Simulation summary

1. NaScTe2 (space group R-3m): r²SCAN+rVV10, harmonic ratio of the lowest phonon gap's upper edge to its lower (1 if there is no gap) by r2SCAN 1, zero-point energy by r2SCAN 23.7 meV per atom, vibrational entropy at 298 K by r2SCAN 160.0 J/(mol K)
2. Heusler HoPd2Pb: r²SCAN, quasi-harmonic to first order, at constant pressure, with the electrons' part, if any heat capacity at constant pressure at 300 K by r2SCAN 106.4 J/(mol K)
3. KLiAl2B2O7 (space group P312): a learned potential, harmonic, on a structure that the potential relaxed and DFT didn't ratio of the lowest phonon gap's upper edge to its lower (1 if there is no gap) by a learned potential 1.03, zero-point energy by a learned potential 98.1 meV per atom, vibrational entropy at 298 K by a learned potential 200 J/(mol K)
4. silver perrhenate (AgReO4) (space group Pnma): a learned potential, harmonic, at constant volume, on a structure that the potential relaxed and DFT didn't harmonic heat capacity at 298 K by a learned potential 115.2 J/(mol K)
5. Ti3Ni3Sb4 (space group I-43d), element: Sb: a learned potential, harmonic, on a structure that the potential relaxed and DFT didn't ratio of the lowest phonon gap's upper edge to its lower (1 if there is no gap) by a learned potential 1.16, zero-point energy by a learned potential 31.4 meV per atom, vibrational entropy at 298 K by a learned potential 332 J/(mol K), mean frequency of Sb's vibrations by a learned potential 140 cm⁻¹, root-mean-square displacement of Sb along one axis at 298 K by a learned potential 0.078 Å
6. GaAlB (space group P-3m1): PBEsol, harmonic ratio of the lowest phonon gap's upper edge to its lower (1 if there is no gap) by PBEsol 1, zero-point energy by PBEsol 57.0 meV per atom, vibrational entropy at 298 K by PBEsol 78.6 J/(mol K), harmonic heat capacity at 298 K by PBEsol 60.6 J/(mol K)
7. ZrTaCN (space group P4/mmm): PET-OMAD-S (machine-learned potential) lowest optical phonon at the zone centre (negative if imaginary) 166.6 cm⁻¹, mean linear thermal expansion coefficient at 300 K 5.734 10⁻⁶/K, thermal expansion coefficient across the c axis at 300 K 6.329 10⁻⁶/K, thermal expansion coefficient along the c axis at 300 K 4.546 10⁻⁶/K, mean Grüneisen parameter at 300 K 1.668, heat capacity at constant pressure at 300 K 76.72 J/(mol K)
8. A15 Ta3Au: PET-OMAD-S (machine-learned potential) lowest optical phonon at the zone centre (negative if imaginary) 71.47 cm⁻¹, mean linear thermal expansion coefficient at 300 K 8.043 10⁻⁶/K, mean Grüneisen parameter at 300 K 2.019, heat capacity at constant pressure at 300 K 98.60 J/(mol K), entropy at 298.15 K 168.16 J/(mol K)
9. Cs3CrO4F (space group I4/mcm): PET-MAD, harmonic (on a structure that the potential relaxed and DFT didn't) ratio of the lowest phonon gap's upper edge to its lower (1 if there is no gap) by a learned potential 1.08, zero-point energy by a learned potential 48.0 meV per atom, vibrational entropy at 298 K by a learned potential 320.4 J/(mol K), harmonic heat capacity at 298 K by a learned potential 188.1 J/(mol K)
10. LiLaPo2 (space group R-3m), temperature: 300: self-consistent phonons (a learned potential corrected by PBEsol, on DFT's structure as the potential relaxed it when warm) vibrational entropy at 300 K by SCPH in a potential corrected to PBEsol 189.2 J/(mol K), temperature from which it is stable by SCPH in a potential corrected to PBEsol 0.0 K
11. BaPtSb (space group P63/mmc), element: Sb: a learned potential, harmonic, on a structure that the potential relaxed and DFT didn't ratio of the lowest phonon gap's upper edge to its lower (1 if there is no gap) by a learned potential 1.39, zero-point energy by a learned potential 17.9 meV per atom, vibrational entropy at 298 K by a learned potential 142.5 J/(mol K), mean frequency of Sb's vibrations by a learned potential 125 cm⁻¹, root-mean-square displacement of Sb along one axis at 298 K by a learned potential 0.105 Å
12. Sr2ZnAlGe2 (space group P-6m2): PET-OMAD, harmonic (on a structure that the potential relaxed and DFT didn't) ratio of the lowest phonon gap's upper edge to its lower (1 if there is no gap) by a learned potential 1.34, zero-point energy by a learned potential 28.1 meV per atom, vibrational entropy at 298 K by a learned potential 217.8 J/(mol K), harmonic heat capacity at 298 K by a learned potential 141.6 J/(mol K)